First-principles data

Cs₂UTe₃ (space group C2/m) was studied in r²SCAN+rVV10, where its hull distance equals 31 meV per atom, its energy of cohesion equals 3.72 eV/atom, its volumetric mass density equals 5.62 g cm⁻³ and its DFT+SOC formation energy equals -1.202 eV/atom.
Within r²SCAN, Ca₂ZrTiO₆ (space group P2₁/c) is found to have an ε_s of 60.2.
Mn2GeSe4 (space group I-42m) (at 600 K) was studied in r²SCAN+rVV10, where its cubic anharmonic force as a percentage of the harmonic force at classical thermal displacements equals 28, its percentage share of four-phonon interactions in the scattering of heat-conducting phonons equals 27 and its 100 × κ_C/(κ_P + κ_C) equals 8.
Ba₃NF₃ (space group P2₁/m) was studied in r²SCAN, where its Ba phonon band center equals 96 cm⁻¹, its N phonon band center equals 263 cm⁻¹ and its F phonon band center equals 194 cm⁻¹.
Within r²SCAN, Mg₃Zr (space group P4/mmm) is found to have a Zr 4d contribution to N(E_F) in states per eV per Zr atom of 1.37.
The (011) surface of La6OsI10 (space group P-1) (ending in I over I (out of LaI), I, La (out of LaI), La and La) was studied in r²SCAN+rVV10, where its calculated surface band gap equals 0.32 eV.
KC3O4N3 (space group C2/m) was studied in r²SCAN, where its average volume of potassium atoms by Bader partitioning equals 20.9 Å^3, its average volume of carbon atoms by Bader partitioning equals 8.8 Å^3, its average volume of oxygen atoms by Bader partitioning equals 15.6 Å^3 and its average volume of nitrogen atoms by Bader partitioning equals 9.6 Å^3.
Rh₂SnP (space group Pmmn) was studied in r²SCAN, where its average interband ε₂ between 800 and 2500 nm equals 23.
Cs₃CoBr₅ (space group I4/mcm) was studied in r²SCAN+U+rVV10, where its average volume of cesium atoms by Bader partitioning equals 38.6 Å^3, its average volume of cobalt atoms by Bader partitioning equals 13.8 Å^3 and its average volume of bromine atoms by Bader partitioning equals 42.0 Å^3.
kieserite-type CoSeO₄·H₂O was studied in r²SCAN+U, where its hull distance equals 0.0 meV per atom and its volumetric mass density equals 3.80 g cm⁻³.
NaLi₃Pb₂O₆ (space group C2/m) was studied in r²SCAN, where its energy separation ΔE to the next valence band equals 0.00 eV.
Within r²SCAN, FeNi₃ (space group Pmmm) is found to have a magnetic moment of 1.26 μB/atom. In experiments on FeNi3 (Cu3Au type, Pm-3m), the saturation moment per atom is 1.2 μB (0 K, ordered state).
SrHoCuS3 (space group Cmcm) was studied in r²SCAN, where its m_h* (∥ a) equals 0.59 mₑ, its hole effective mass along the c axis equals 1.4 mₑ and its hole effective mass along [010] equals 2.4 mₑ.
Within r²SCAN+rVV10, Ag₃Ga₂P₃ (space group P2) is found to have a volumetric mass density of 6.05 g cm⁻³, an energy relative to competing phases of 70 meV per atom, an energy of cohesion of 3.47 eV/atom and a density of states at the Fermi energy of 0.14 per eV per atom.
A V_Mg center in Mg₂Mo₃O₈ (space group P6₃mc) (2b position, fractional coordinates 1/3, 2/3, 0) was studied in HSE, where its E(-/2-) - E_VBM equals 1.00 eV and its E_CBM - E(-/2-) equals 0.91 eV.
Within r²SCAN with HSE06 band edges, a Mg_Sn center in copper magnesium tin sulfide (Cu₂MgSnS₄) (space group I4̄2m) (remark: further charges may be stable) is found to have an E(0/-) - E_VBM of 0.08 eV, an E_CBM - E(0/-) of 1.40 eV, an E(-/2-) - E_VBM of 0.53 eV and an E_CBM - E(-/2-) of 0.95 eV.
HfAgSn (space group P6₃mc) was studied in MACE-MPA-0 (machine-learned potential), where its G_Hill equals 44.24 GPa, its E_Hill equals 115.2 GPa, its elastic stiffness c11 equals 161.5 GPa, its elastic stiffness c12 equals 80.51 GPa, its elastic stiffness c13 equals 73.65 GPa and its elastic stiffness c33 equals 112.5 GPa.
Within r²SCAN, Sc₂Rh₄GaSn (space group R3̄m) is found to have a Rh spin moment magnitude (with SOC) of 0.13 μ_B and a total spin moment (SOC included) of 0.55 μB per formula unit.
Within r²SCAN+rVV10, Y3SnSe2 (space group Immm) is found to have a 11 component of the elastic stiffness tensor in Voigt notation of 126 GPa, a 12 component of the elastic stiffness tensor in Voigt notation of 20.9 GPa, a 13 component of the elastic stiffness tensor in Voigt notation of 66.9 GPa, a 22 component of the elastic stiffness tensor in Voigt notation of 184 GPa, a 23 component of the elastic stiffness tensor in Voigt notation of 18.7 GPa and a 33 component of the elastic stiffness tensor in Voigt notation of 128 GPa.
Within r²SCAN with HSE06's shift, amorphous Hf₀.₅₆La₀.₂₇Si₀.₁₇Ox (remark: a learned potential made the glass) is found to have a calculated Tauc gap of 5.61 eV and a n at 633 nm of 1.993.
Mg2TiAu3 (space group P4/mmm) was studied in mBEEF, where its magnetic moment equals 0.22 μB/atom.
Within r²SCAN, CaNiPd₂Ga₄ (space group R3̄m) is found to have a width of the hyperbolic region of 0.00 eV and an average interband ε₂ between 800 and 2500 nm of 30.
Ca₂Sn₃O₈ (space group R3̄m) was studied in r²SCAN (remark: without LO-TO splitting), where its top zone-centre optical mode equals 617 cm⁻¹.
Within r²SCAN+rVV10, zinc-blende ZnS (temperature: 300) is found to have a r2SCAN BTE lattice thermal conductivity along c at 300 K of 38.64 W/(m K). Experiment gives it a thermal conductivity of 26.6 W/(m K) (sphalerite, single crystal, 273 K).